We ran LDA on cubic IrRu (space group Pm-3m, #221) and found that its net moment is 0.10 μB/formula unit.
We ran r²SCAN on Ti3N4 (space group C2/m) and found that its net moment is 0.00 μB/formula unit.